| crystal | space group | system | theory | volume per atom [A^3/atom] |
|---|---|---|---|---|
| ordered Sn0.5Si0.5O2 | I4_1md, tetragonal | - | DFT-PBEsol | 10.0 |
| AlB2-type B2Nb | P6/mmm, hexagonal | ε_[0001] = -1%, uniaxial | rev-vdW-DF2 | 9.3 |